DFT results

- ZrV2O6 in Pca2_1: r2SCAN+U cell volume V (36 atoms) 370.8 Å³
- PbHg5S2Te4 in P3m1: r2SCAN+rVV10 unit cell volume (12 atoms) 396.5 Å³, volume per atom 33.04 Å³